[HSE06] cubic LaAlO3 [Pm-3m]: unit cell volume (5 atoms) = 53.85 Å³
[r2SCAN] monoclinic VRu2Rh8 [C2/m]: unit-cell volume = 299.2 Å³, number of atoms in the cell = 22, volume per atom = 13.60 Å³
[mBEEF] tetragonal SrPt2P2 [I4/mmm]: cell volume = 176.8 Å³, number of formula units Z = 2, volume per atom = 17.68 Å³
[PBEsol] tetragonal CaZrV2O8 [I-4m2]: unit cell volume = 298.9 Å³, number of atoms in the cell = 24